Computed values

## Sr3MgGe2O8 (space group C2/c), element: O
r2SCAN, with a core hole results
mean E_B(O 1s) with the core hole included: 528.16 eV
maximum O 1s BE difference between sites: 0.30 eV

## K₂UO₃(O₂) (space group Immm, orthorhombic), element: O
r2SCAN, with a core hole results
mean E_B(O 1s) with the core hole included: 529.60 eV
maximum O 1s BE difference between sites: 2.86 eV

## ScCO₃(OH) (space group P1̄, triclinic), element: O
r2SCAN, with a core hole results
mean E_B(O 1s) with the core hole included: 531.31 eV
maximum O 1s BE difference between sites: 5.94 eV

## K2UO4 (space group I4/mmm), element: O
r2SCAN, with a core hole results
mean E_B(O 1s) with the core hole included: 528.21 eV
maximum O 1s BE difference between sites: 0.23 eV

## NO₂ (space group P6₃mc, hexagonal), element: O
r2SCAN, with a core hole results
mean E_B(O 1s) with the core hole included: 531.46 eV